O_P substitutional defect at the interface between Au(001) and InP(001), at a coverage of 1.43 × 10¹⁴ atoms cm⁻²
functional: DFT-HSE06
remark: an idealized interface; the same calculation in r2SCAN failed its lab check on Si and Ge
electron Schottky barrier height: 0.25 eV
p-type SBH: 1.10 eV